Computed values

At the HISS level, ScPt₈ (space group I4/mmm) shows a cell volume V of 273.9 Å³ and a number of atoms in the cell of 18. At the optPBE-vdW level, YCuGe (space group P6̄m2) shows a cell volume V (Z = 1) of 58.62 Å³ and a volume per atom of 19.54 Å³. According to r²SCAN, GdNb₂Al₄ (space group I4/mmm) has a cell volume V of 260.5 Å³ and a number of formula units Z of 2. According to PET-OMat-S (machine-learned potential), B₅As₂Sb₃ (space group R3m) has a cell volume V (hexagonal axes, 30 atoms) of 499.3 Å³ and a volume per atom of 16.64 Å³. According to r2SCAN+rVV10, Rb₂AgI₃ (space group Pnma) has a cell volume V of 979.2 Å³, a number of atoms in the cell of 24 and a volume per atom of 40.80 Å³. According to GGA-PBE, MnAuSi (space group Cm) has a cell volume V (Z = 12) of 542.5 Å³. According to r²SCAN, Sc₅NiPb₃ (space group P6₃/mcm) has a cell volume V (Z = 2) of 402.1 Å³ and a volume per atom of 22.34 Å³. At the WC level, CsCl-type NiMn shows a cell volume V of 23.71 Å³ and a number of formula units Z of 1. According to r²SCAN, MoS3 (space group Imma) has a cell volume V (16 atoms) of 308.6 Å³. According to r²SCAN, ordered InP₀.₈₇₅As₀.₁₂₅ (space group P3m1) has a cell volume V of 417.4 Å³, a number of atoms in the cell of 16 and a volume per atom of 26.09 Å³. At the PET-OMAD-S (machine-learned potential) level, In₂AlSb₃ (space group P3m1) shows a cell volume V of 392.0 Å³ and a number of formula units Z of 2. At the rVV10 level, KH₂I (space group Pmmn) shows a cell volume V of 213.3 Å³, a number of formula units Z of 2 and a volume per atom of 26.67 Å³. According to AM05, tetragonal caesium perrhenate (space group I4₁/amd) has a cell volume V (Z = 4) of 549.7 Å³ and a volume per atom of 22.91 Å³. At the GGA-PBEsol level, emplectite BiCuS₂ shows a cell volume V of 339.0 Å³ and a number of atoms in the cell of 16. According to GGA-PBEsol, TaCrMo₄ (space group P2/m) has a cell volume V of 90.23 Å³ and a number of formula units Z of 1. At the PET-OMat-S (machine-learned potential) level, W₄Ru₃Ir (space group Fmm2) shows a cell volume V of 481.8 Å³ and a number of atoms in the cell of 32.